## gallium nitride (GaN), Sc_Ga-F_N complex
HSE06 results
(2+/0) thermodynamic transition level above the valence band edge: 2.58 eV
(2+/0) thermodynamic transition level below the conduction band edge: 0.62 eV

## orthorhombic SrCu₂GeSe₄ [No. 40], V_Sr defect
r²SCAN with HSE06 band edges results
remark: further charges may be stable
(−/2−) thermodynamic transition level above the valence band edge: 0.25 eV
(−/2−) thermodynamic transition level below the conduction band edge: 1.45 eV

## rhombohedral ZnGa₄As₄S [No. 160], vanadium replacing Zn
r²SCAN with HSE06 band edges results
(+/0) thermodynamic transition level above the valence band edge: 0.38 eV
(+/0) thermodynamic transition level below the conduction band edge: 1.04 eV

## rhombohedral RhTe₆I₃ [No. 167], V_Rh defect
HSE06 results
remark: further charges may be stable
(+/−) thermodynamic transition level above the valence band edge: 0.81 eV
(+/−) thermodynamic transition level below the conduction band edge: 0.62 eV

## amorphous SrTiO₃, Liᵢ defect, mean over sites
r2SCAN results
remark: the same calculation in HSE06 failed its lab check; a learned potential made the glass
(+/0) thermodynamic transition level above the valence band edge: 3.26 eV

## orthorhombic Sr₃AlAs₃ [No. 64], V_As defect, site 16g at 0.16 0.2 0.62
DD-RSH-CAM results
remark: further charges may be stable
(3+/2+) thermodynamic transition level above the valence band edge: 0.24 eV
(3+/2+) thermodynamic transition level below the conduction band edge: 1.50 eV
(2+/+) thermodynamic transition level above the valence band edge: 0.65 eV
(2+/+) thermodynamic transition level below the conduction band edge: 1.09 eV

## MgO [Fm-3m], N on O's site next to a vacancy of O
HSE06 results
remark: N_O–v_O(+5) may not be converged
(5+/2+) thermodynamic transition level above the valence band edge: 0.12 eV
(5+/2+) thermodynamic transition level below the conduction band edge: 6.42 eV

## tetragonal Cu₂BeSiSe₄ [No. 121], Be_Si defect
r²SCAN with HSE06 band edges results
remark: further charges may be stable
(0/−) thermodynamic transition level above the valence band edge: 0.12 eV
(0/−) thermodynamic transition level below the conduction band edge: 1.58 eV
(−/2−) thermodynamic transition level above the valence band edge: 0.50 eV
(−/2−) thermodynamic transition level below the conduction band edge: 1.21 eV

## InGaZnO4 [P2/m], Zn on Ga's site next to a vacancy of In, an ordered alloy
HSE06 results
remark: Zn_Ga–v_In(+1) can rearrange into a lower defect; the host may rearrange around Zn_Ga–v_In(+1); a lower state of Zn_Ga–v_In(+1) may be missing; Zn_Ga–v_In(0) can rearrange into a lower defect; the host may rearrange around Zn_Ga–v_In(0); Zn_Ga–v_In can rearrange into a lower defect
(+/0) thermodynamic transition level above the valence band edge: 0.45 eV
(+/0) thermodynamic transition level below the conduction band edge: 2.53 eV

## HgCdSeS [R3m], S vacancy
HSE06 results
remark: further charges may be stable
(2+/0) thermodynamic transition level above the valence band edge: 0.65 eV
(2+/0) thermodynamic transition level below the conduction band edge: 0.04 eV

## BaLa2ZnS5 [I4/mcm], Ba vacancy
r²SCAN with HSE06 band edges results
remark: further charges may be stable
(0/2−) thermodynamic transition level above the valence band edge: 0.57 eV
(0/2−) thermodynamic transition level below the conduction band edge: 1.77 eV

## zinc-blende ZnSe [F-43m], Se vacancy
HSE06 results
(2+/0) thermodynamic transition level above the valence band edge: 1.47 eV
(2+/0) thermodynamic transition level below the conduction band edge: 0.94 eV

## monoclinic gallium niobate (GaNbO₄) [No. 12], Nb_Ga defect
DD-RSH-CAM results
(−/2−) thermodynamic transition level above the valence band edge: 6.13 eV

## scheelite scandium vanadate, Zr_Sc defect
r²SCAN with HSE06 band edges results
remark: further charges may be stable
(+/0) thermodynamic transition level above the valence band edge: 3.23 eV
(+/0) thermodynamic transition level below the conduction band edge: 0.75 eV

## cubic ordered Sr₀.₂₅Ca₀.₇₅O [No. 221], Hᵢ defect
r²SCAN with HSE06 band edges results
(+/−) thermodynamic transition level above the valence band edge: 3.34 eV
(+/−) thermodynamic transition level below the conduction band edge: 1.68 eV

## gallium phosphide (GaP), Hᵢ-Si_Ga complex
r2SCAN results
(2+/0) thermodynamic transition level above the valence band edge: 0.31 eV